Computed values

DFT (PBEsol) run on Bi3O5 [P-1], Sn substituting for Bi (site 1 of 4), 1 in 12 finished: cell spin magnetic moment = 1 Bohr magnetons, largest single-site spin moment (m_max) = 0.161 Bohr magnetons
DFT (PBEsol) run on CdZn3Se4 [R3m], -2.4% biaxial strain in the (11-20) plane finished: softest optical mode frequency at q = 0 (negative if unstable) = 29.74 cm^-1